First-principles data

Crystal; Functional; Remark; Result
antiperovskite InSc3B; DFT-r2SCAN; -; "density 4.22 g/cm³; energy above competing phases 77 meV/atom; cohesive energy 4.62 eV/atom; states at Fermi level 0.83 per eV per atom"
WS2 with 20% MoS2, doped with 10^16.8 cm⁻³ Nb, grown at 800 °C with anion share 0.6 and 10^−4 bar of hydrogen, annealed at 675 °C; VASP (PBEsol with hybrid band edges); "hydrogen from H2 or its compound with the anion, whichever gives it the lower chemical potential; in holes, at the solubility limit"; log10 of the doping limit per cm³ 19.51